Computed values

We ran ensemble Monte Carlo (on r²SCAN's valleys corrected by HSE06) on calcium gallium sulfide (space group R-3m) and found that its electron velocity roll-off from the peak field Ep to 2E_p is 29 %, its electron peak velocity v_peak is 1.812 10⁷ cm/s, its applied field needed to bring electrons to 90% of their highest drift velocity is 81 kV/cm, its MC-simulated electron mobility μn along the applied field is 290 cm²/Vs, its threshold field Eth for peak electron velocity is 110 kV/cm and its average electron energy at 100 kV/cm is 0.240 eV.